First-principles data

Task: estimate the r2SCAN with HSE06 band edges result for fluorine incorporated on the oxygen sublattice (F_O) in Ga1 Mg1 O4 Sc1 (Imma) (site 8h at 0 0.01 0.25, in the growth that favours it most) (remark: further charges may be stable).
Answer: formation energy with Fermi level in mid gap -0.27 eV

Task: estimate the r2SCAN with HSE06 band edges result for interstitial O in MgSO4 (Cmcm).
Answer: transition level above valence band (+1/0) 1.36 eV, transition level below conduction band (+1/0) 6.43 eV, transition level above valence band (0/-2) 4.31 eV and transition level below conduction band (0/-2) 3.48 eV

Task: estimate the r²SCAN result for orthorhombic perovskite ScAlO3 (100) (top layer 2 O, then Sc).
Answer: surface energy 1.84 J/m2

Task: estimate the r²SCAN result for CsCl-type MgAu.
Answer: superconducting temperature at other mu star (0.10) 0.30 K and superconducting temperature at other mu star (0.16) 0.00 K

Task: estimate the r2SCAN+rVV10 result for cubic Nb3Ge(100) deposited on cubic NaF(100) (remark: this method failed a lab check: work of separation).
Answer: work of separation 0.640 J/m²

Task: estimate the r²SCAN result for Cu2 In1 Ni1 (R3m).
Answer: density 9.23 g/cm³, energy above competing phases 104 meV/atom, cohesive energy 3.72 eV/atom and states at Fermi level 0.47 per eV per atom

Q: What does r²SCAN give for La2 O11 Ti4 (C2/c)?
A: The vibrational free energy (50 K) is 68 meV/atom, the vibrational free energy (100 K) is 66 meV/atom, the vibrational free energy (200 K) is 57 meV/atom, the vibrational free energy (298 K) is 41 meV/atom, the vibrational free energy (600 K) is -43 meV/atom and the vibrational free energy (1000 K) is -211 meV/atom.

Q: What does LDA give for S5 Te1 W3 (Cm) (remark: doubtful: it includes the strain energy of another functional's geometry)?
A: The energy of formation is -0.88 eV/atom.

Task: estimate the r2SCAN with HSE06 band edges result for yttrium incorporated on the calcium sublattice (Y_Ca) in calcium-ferrite-type CaCo2O4 (in the growth that favours it most) (remark: further charges may be stable).
Answer: formation energy with Fermi level at valence band top (charge +1) -1.20 eV

Task: estimate the r²SCAN result for Ag1 Mn1 N1 Ni2 (P4/mmm).
Answer: interband ε2 (0.5 eV) 67, interband ε2 (0.75 eV) 34, interband ε2 (1 eV) 22, interband ε2 (1.25 eV) 20, interband ε2 (1.5 eV) 17 and interband ε2 (2 eV) 20

Task: estimate the mTASK result for Cd1 La3 (Pm-3m).
Answer: theoretical band gap 0.00 eV

Q: What does r2SCAN+rVV10 give for In1 Sn1 Te1 (R-3m)?
A: The energy of formation is -0.28 eV/atom.